DFT results

When PbCsSe3 in P-1, #2 is calculated with PET-OMAD-S (machine-learned potential), the unit-cell volume (10 atoms) is 359.0 Å³.
When Rh2V3 in I4/mmm, #139 is calculated with DFT (r2SCAN), the cell volume is 135.0 Å³, the number of atoms in the cell is 10 and the volume per atom is 13.50 Å³.
We ran PET-OMat-S+D3(BJ) (machine-learned potential) on CdHgTe2 in P3m1 and found that its unit cell volume is 139.8 Å³ and its number of formula units Z is 1.
We ran DFT (PBEsol) on In5AgCa in P4/mmm, #123 and found that its unit cell volume is 170.5 Å³ and its number of atoms in the cell is 7.
When SrV8O20 in P2 is calculated with r2SCAN+U, the conventional cell volume (29 atoms) is 397.3 Å³ and the volume per atom is 13.70 Å³.
We ran GFN1-xTB (tight binding) on B4P2AsSb in R3m, #160 and found that its conventional cell volume (hexagonal axes) is 320.2 Å³ and its number of atoms in the cell is 24.
When Ga5PAs3Sb in Cm, #8 is calculated with PET-OMAD-S+D3(BJ) (machine-learned potential), the unit cell volume is 448.8 Å³ and the number of formula units Z is 2.
We ran DFT (r2SCAN) on VAgCs2S4 in Fddd, #70 and found that its cell volume (64 atoms) is 2025 Å³ and its volume per atom is 31.65 Å³.
When ordered ZnSe0.125Te0.875 in P3m1, #156 is calculated with DFT (r2SCAN), the unit-cell volume is 445.6 Å³, the number of atoms in the cell is 16 and the volume per atom is 27.85 Å³.
When Si4CGe3 in P3m1, #156 is calculated with MACE-MPA-0 (machine-learned potential), the cell volume V (8 atoms) is 152.2 Å³.
We ran DFT (r2SCAN) on CrCaO2 in P4/mmm, #123 (remark: not the ground state) and found that its cell volume is 48.42 Å³ and its number of atoms in the cell is 4.
We ran r2SCAN+D4 on Hg3Ra5Sb in P21/c, #14 and found that its volume of the unit cell is 1585 Å³ and its number of formula units Z is 4.